bcc Cr: calculated and measured properties

### Lattice thermal conductivity at 300 K
| source | value | notes |
|---|---|---|
| expt. | 91 W/(m K) | thermal conductivity, bcc, 293 K |
| r2SCAN | 290 W/(m K) | calculated |

### Transverse speed of sound
| source | value | notes |
|---|---|---|
| expt. | 4.03 km/s | isotropic |
| expt. | 4005 m/s, or 4.005 km/s | 293 K |
| optB88-vdW | 4.09 km/s | calculated |
| PBE+D3 | 4.26 km/s | calculated |
| r2SCAN+D3 | 4.33 km/s | calculated |
| PBE | 4.116 km/s | calculated |
| PET-OMAD-S (machine-learned potential) | 3.456 km/s | calculated |
| vdW-DF3-opt2 | 4.15 km/s | calculated |
| optB86b-vdW | 4.18 km/s | calculated |
| LAK | 4.247 km/s | calculated |
| r2SCAN | 4.28 km/s | calculated |
| LDA | 4.098 km/s | calculated |
| MS2 | 4.52 km/s | calculated |
| r2SCAN+D4 | 4.31 km/s | calculated |
| PET-MAD-S 1.6 (machine-learned potential) | 4.04 km/s | calculated |
| PBEsol | 4.164 km/s | calculated |

### Heat capacity at 300 K
| source | value | notes |
|---|---|---|
| expt. | 23.3 J/(mol K) | heat capacity, bcc, 298 K |
| expt. | 23.9 J/(mol K) | heat capacity, at STP |
| expt. | 23.35 J/(mol K) | heat capacity, bcc |
| PBEsol | 22.54 J/(K mol Cr) | calculated |
| r2SCAN | 22.41 J/(K mol Cr) | calculated |
| PBE | 22.75 J/(K mol Cr) | calculated |
| PET-OMAD-S (machine-learned potential) | 22.48 J/(K mol Cr) | calculated |